Calculations on monoclinic La<sub>2</sub>O(CN<sub>2</sub>)<sub>2</sub> (C2/c) with r2SCAN yield a convex hull distance ΔE<sub>hull</sub> of 0.0 meV atom⁻¹, a cohesive energy of 6.48 eV atom⁻¹ and a theoretical density of 4.96 g/cm³. Calculations on orthorhombic K<sub>3</sub>NbO<sub>2</sub>S<sub>2</sub> (Fmm2) with r2SCAN+rVV10 yield a convex hull distance ΔE<sub>hull</sub> of 36 meV atom⁻¹, a cohesive energy of 4.62 eV atom⁻¹ and a theoretical density of 2.57 g/cm³. With r2SCAN, we obtain for tetragonal TcCoGa (I4mm) a misfit strain for the best symmetry-preserving match to Si(001) of 2.3 %, an area of the smallest cell lattice-matched to silicon (001) to within 2% of 89 Å², a lattice mismatch strain with Si(001) for the best simple match that retains symmetry of 2.3 % and a strain ε at the optimal simple lattice match with Si(001) of 2.3 %. Calculations on Ir3Ga4 (R-3m) with r2SCAN yield a first-neighbor distance r(Ir–Ga) of 2.50 Å. Calculations on monoclinic Cu<sub>2</sub>AlSe<sub>3</sub> (Cc) with r2SCAN yield a ΔE<sub>f</sub> of -0.57 eV atom⁻¹. Calculations on tetragonal TaZn<sub>3</sub> (P4/mmm) with r2SCAN (remark: doubtful) yield a ⟨v<sub>F</sub>⟩ of 6.743 10⁵ m/s. With r2SCAN, we obtain for orthorhombic SrYO(BO<sub>3</sub>) (Pnma) an E(VB) − E(VB−1) of 0.00 eV. Calculations on monoclinic Ag<sub>2</sub>CuUCl<sub>8</sub> (P2/m) with r2SCAN+rVV10 yield a first-neighbor distance r(Cu–Cl) of 2.28 Å, a first-neighbor distance r(U–Cl) of 2.59 Å and a first-neighbor distance r(Ag–Cl) of 2.60 Å. Calculations on Mn<sub>Fe</sub> (12-fold site) in tetragonal Fe<sub>5</sub>GaP (P4/mmm) (1 out of 20) with PBEsol+DMFT yield a largest local d moment surviving at long times in the paramagnet of 2.955 Bohr magnetons and a maximum instantaneous local moment of a d shell of 3.249 Bohr magnetons. With r2SCAN+rVV10, we obtain for trigonal KMgInCl<sub>6</sub> (P-31c) a m<sub>h</sub> (∥ ab) of 6.3 m0 and a hole mass parallel to the c-axis of 9.4 m0. Calculations on Ti3NbNi12 (P4/mmm) with r2SCAN yield an EFG V<sub>zz</sub> (Nb) of 2.02 ×10²¹ V/m², a η<sub>Q</sub>(Nb) of 0.00, an unsigned quadrupole coupling constant (QCC) of Nb of 15.6 MHz and a highest Nb NQR frequency of 2.61 MHz. Calculations on S<sub>In</sub> in tetragonal In<sub>2</sub>Se<sub>2</sub>S (I4<sub>1</sub>md) with DD-RSH-CAM (remark: From another starting structure this defect rearranged the whole cell, so a lower form exists, its energies are upper limits, and its levels may be wrong) yield a (+3/+2) triple donor level above the valence band of 0.35 eV, a (+3/+2) triple donor level below the conduction band of 2.74 eV, a (+2/+1) double donor level above the valence band of 0.41 eV, a (+2/+1) double donor level below the conduction band of 2.68 eV, a (+1/0) donor level above the valence band of 1.02 eV and a (+1/0) donor level below the conduction band of 2.07 eV. Calculations on orthorhombic InGaSeS<sub>2</sub> (Cmc2<sub>1</sub>) (300 K) with r2SCAN+rVV10 yield a phonon thermal conductivity along the a axis of 6.7 W/(m K), a b-axis lattice thermal conductivity of 1.1 W/(m K) and a lattice thermal conductivity along [001] of 5.9 W/(m K). Calculations on hexagonal V<sub>64</sub>AlSi<sub>31</sub>C<sub>32</sub> (P-6m2) with r2SCAN yield a magnetic moment of 0.00 μB/atom. With r2SCAN, we obtain for orthorhombic BaIr<sub>2</sub>Zn<sub>3</sub> (Cmcm) an average volume per atom of 19.4 Å³ per atom. With r2SCAN, we obtain for the (10-10) surface plane of hexagonal Zr<sub>5</sub>Sn<sub>3</sub>B (P6<sub>3</sub>/mcm) (Sn-terminated, with Zr beneath) a surface energy σ of 1.41 J/m². With r2SCAN, we obtain for monoclinic Nb<sub>2</sub>Te<sub>2</sub>S (P2<sub>1</sub>/m) a theoretical density of 5.83 g/cm³, an energy above the convex hull of competing phases of 84 meV atom⁻¹, a cohesive energy of 4.81 eV atom⁻¹ and a DOS at the Fermi level of 0.19 per eV per atom. With r2SCAN+D3(BJ), we obtain for a sheet of rhombohedral CdCl<sub>2</sub> (cadmium chloride) (R-3m) (3 ML) a cleavage energy of 0.20 J/m². Calculations on Ca2PdSn2 (C2/m) with r2SCAN yield an elastic constant C<sub>44</sub> of 30.9 GPa, an elastic constant C<sub>55</sub> of 33.8 GPa, an elastic constant C<sub>66</sub> of 25.3 GPa, an elastic constant C<sub>15</sub> of 0.1 GPa, an elastic constant C<sub>25</sub> of 8.1 GPa and an elastic constant C<sub>35</sub> of 0.5 GPa. With r2SCAN, we obtain for the (0001) surface plane of hexagonal FeTa<sub>3</sub>S<sub>6</sub> (P6<sub>3</sub>22) (terminated by half a plane of Fe, with 3 S beneath) an outward relaxation of surface Fe atoms relative to the slab center of -0.40 Å. With HSE06, we obtain for CaCl2 (P42/mnm) an optical dielectric constant of 2.60, an index of refraction of 1.61, a linear birefringence of 0.023, a sub-bandgap reflectance of 0.055 and an α<sub>el</sub> of 6.99 Å³ per formula unit. In experiments on CaCl2 (phase not stated), the refractive index is 1.52 (orthorhombic). With r2SCAN, we obtain for monoclinic La<sub>3</sub>RuIn (P2<sub>1</sub>/m) a density of states at the Fermi level of 0.71 per eV per atom. Calculations on cubic EuHg (Pm-3m) with r2SCAN yield an electronic DOS in a window of about ±0.4 eV centered on the Fermi energy of 2.297 states/eV per atom, a spin polarization near E<sub>F</sub> of 72.35 %, a Hill shear modulus of 20.91 GPa, a Young's modulus (Voigt–Reuss–Hill average) of 53.52 GPa, a maximum local spin moment of 6.948 Bohr magnetons and a VRH Poisson's ratio of 0.279. With BEEF-vdW, we obtain for monoclinic In<sub>5</sub>GeSe<sub>3</sub>S (Cm) an electronic DOS in a window of about ±0.4 eV centered on the Fermi energy of 0.269 states/eV per atom.